DFT results

Formula; Symmetry; Functional; Result; experiment
Al4BeCuLi3MgS8Se2; P1, no. 1; HSE; "calculated least direct gap 4.08 eV; calculated band gap with spin-orbit coupling 4.07 eV"; -
HgBeSe2; P-4m2; HSE; "calculated least direct gap 1.44 eV; calculated band gap with spin-orbit coupling 1.32 eV; calculated least direct gap with spin-orbit coupling 1.32 eV"; -
TlNbOI4; C2; HSE; "calculated least direct gap 1.26 eV; calculated band gap with spin-orbit coupling 0.78 eV; calculated least direct gap with spin-orbit coupling 1.08 eV"; -
Ag3As2Na2Rb; R-3m, no. 166; HSE; "calculated least direct gap 1.03 eV; calculated band gap with spin-orbit coupling 0.95 eV"; -
YBiO4; I41/a; HSE; calculated least direct gap 2.55 eV; -
BrO4Yb3; Cmcm, no. 63; r²SCAN; "calculated least direct gap 0.52 eV; calculated band gap with spin-orbit coupling 0.43 eV"; -
NH4Fe(SO4)2·2H2O; P1, no. 1; HSE; calculated least direct gap 3.57 eV; -
AlH6KNi; Imma, no. 74; HSE; calculated least direct gap 2.56 eV; -
cubic GaN; -; HSE; "calculated least direct gap 3.05 eV; calculated band gap with spin-orbit coupling 3.04 eV"; band gap 3.27 eV (zinc-blende, approximate value), band gap 3.27 eV (sphalerite)
scheelite-type AgO4Re; -; HSE; "calculated least direct gap 3.74 eV; calculated band gap with spin-orbit coupling 3.54 eV; calculated least direct gap with spin-orbit coupling 3.66 eV"; -
N2O7Zr; P-31c, no. 163; r2SCAN+rVV10; calculated least direct gap 3.08 eV; -
CaSe2Sn; I4_1/amd, no. 141; HSE; "calculated least direct gap 1.00 eV; density 4.87 g/cm³"; -